Calculations on trigonal CeFeBr6 (P-31m) with r2SCAN+U+rVV10 shifted to the HSE06 gap yield a theoretical optical absorption onset relative to Eg of 0.09 eV, an E_onset (direct absorption, α = 10/μm) of 2.40 eV, an optical absorption coefficient for vertical transitions at a wavelength of 589 nm of 1.8 per μm and an ideal solar cell efficiency η (thickness L = 0.5 μm, direct absorption) of 19.1 %.
Calculations on double perovskite Sm2MgIrO6 with r2SCAN shifted to the HSE06 gap (remark: 4f levels left out) yield a theoretical optical absorption onset relative to Eg of 0.00 eV, an E_onset (direct absorption, α = 10/μm) of 1.54 eV, an optical absorption coefficient for vertical transitions at a wavelength of 589 nm of 12 per μm and an ideal solar cell efficiency η (thickness L = 0.5 μm, direct absorption) of 25.9 %.